Simulation summary

Calculations on monoclinic MgH<sub>2</sub>P<sub>2</sub>O<sub>7</sub> in C2/c with r2SCAN shifted to the HSE06 gap yield a threshold energy for direct absorption of 1 per micrometer of 8.37 eV, a theoretical energy difference ΔE (absorption onset minus band gap) of 0.43 eV, a threshold energy for direct absorption of 10 per micrometer of 9.61 eV, a direct absorption coefficient at 589 nm of 0.00 per μm and an ideal solar cell efficiency for a 0.5 μm thick absorber with direct absorption only of 0.0 %.

With r2SCAN+rVV10 shifted to the HSE06 gap, we obtain for C6H4Cl2CuN2 in P21/c a threshold energy for direct absorption of 1 per micrometer of 3.25 eV, a theoretical energy difference ΔE (absorption onset minus band gap) of 0.15 eV, a threshold energy for direct absorption of 10 per micrometer of 3.95 eV, a direct absorption coefficient at 589 nm of 0.00 per μm and an ideal solar cell efficiency for a 0.5 μm thick absorber with direct absorption only of 2.2 %.

Calculations on monoclinic RbThS<sub>2</sub>F in P2<sub>1</sub>/m with r2SCAN+rVV10 shifted to the HSE06 gap yield a threshold energy for direct absorption of 1 per micrometer of 4.15 eV, a theoretical energy difference ΔE (absorption onset minus band gap) of 0.22 eV, a threshold energy for direct absorption of 10 per micrometer of 4.28 eV, a direct absorption coefficient at 589 nm of 0.00 per μm and an ideal solar cell efficiency for a 0.5 μm thick absorber with direct absorption only of 0.0 %.

Calculations on monoclinic BaSrTiS<sub>4</sub> in P2<sub>1</sub>/m with r2SCAN+rVV10 shifted to the HSE06 gap yield a threshold energy for direct absorption of 1 per micrometer of 3.27 eV, a theoretical energy difference ΔE (absorption onset minus band gap) of 0.14 eV, a threshold energy for direct absorption of 10 per micrometer of 3.54 eV, a direct absorption coefficient at 589 nm of 0.00 per μm and an ideal solar cell efficiency for a 0.5 μm thick absorber with direct absorption only of 2.4 %.